Calculated properties

HSE06 predicts that CdHgGeSiP4 in I-4 has a unit cell volume (16 atoms) of 348.1 Å³.

SevenNet-l3i5 (machine-learned potential) predicts that Cu2Al2HfSnO8 in Imm2, orthorhombic has a conventional cell volume of 318.7 Å³ and a number of formula units Z of 2.

PET-MAD-S 1.6+D3(BJ) (machine-learned potential) gives SrBi2O6 in P-31m a unit-cell volume (9 atoms) of 142.3 Å³.

LDA predicts that Pb2TeS in R-3m has a cell volume V (hexagonal axes) of 346.1 Å³, a number of formula units Z of 3 and a volume per atom of 28.84 Å³.

r2SCAN+U gives CuMn2InO4 in P-3m1, trigonal a unit-cell volume of 108.2 Å³, a number of atoms in the cell of 8 and a volume per atom of 13.52 Å³.

PBE gives thortveitite-type In2Ge2O7 in C2/m a cell volume (22 atoms) of 296.8 Å³.

PBE gives Hf3Ru2 in P63/m, hexagonal a unit-cell volume of 198.9 Å³ and a number of formula units Z of 2.

r2SCAN gives Cs3As7 in Cmc21 a cell volume V (40 atoms) of 1674 Å³ and a volume per atom of 41.85 Å³.